1. NiBa2Te2F2 (space group P-4m2): r2SCAN states at the Fermi level 0.42 per eV per atom
2. Sn3GaCa4 (space group Pmm2): r2SCAN states at the Fermi level 0.24 per eV per atom
3. Sn2Ti6N (space group Fm-3m): r2SCAN states at the Fermi level 0.47 per eV per atom
4. CuRhY (space group P-6m2): r2SCAN states at the Fermi level 0.50 per eV per atom
5. NiTlIO6 (space group P312): r2SCAN states at the Fermi level 0.068 per eV per atom
6. Pt4AlSi (space group P4/mmm): r2SCAN states at the Fermi level 0.14 per eV per atom
7. Fe2AsS3 (space group Pm): r2SCAN states at the Fermi level 0.073 per eV per atom
8. orthorhombic SnPd2: r2SCAN states at the Fermi level 0.36 per eV per atom